BeHg3Se2Te2 in R3m was studied in HSE06 hybrid DFT, where its cell volume V (hexagonal axes) equals 701.8 Å³ and its number of formula units Z equals 3.
Nb3Mo5 in P-4m2 was studied in DFT (PBEsol), where its cell volume V equals 128.2 Å³ and its number of atoms in the cell equals 8.
AlNiO3 in R3c was studied in MACE-MPA-0 (machine-learned potential), where its cell volume V (hexagonal axes, Z = 6) equals 274.7 Å³.
Within PET-OMAD-S+D3(BJ) (machine-learned potential), ZrHf2S4Te2 in C2/m is found to have a cell volume V (18 atoms) of 415.6 Å³.